Computed values

O6 Pd2 Pt1 Zn1 (space group Cmmm, #65)
functional: r²SCAN + SOC
remark: The undoped crystal's own electrons and holes change the coefficient by 10 μV/K or more up to 10²⁰ per cm³ at 300 K, up to 10²¹ at 600 K and up to 10²¹ at 900 K, and the second set's often at heavier doping and lower temperature too. Those values hang on the overlap, and on giving electrons and holes the same relaxation time. r2SCAN can close a real gap
Seebeck coefficient S (undoped, DOS scattering, 300 K): 26 uV/K
Seebeck coefficient S (undoped, DOS scattering, 600 K): 134 uV/K
Seebeck coefficient S (undoped, DOS scattering, 900 K): 171 uV/K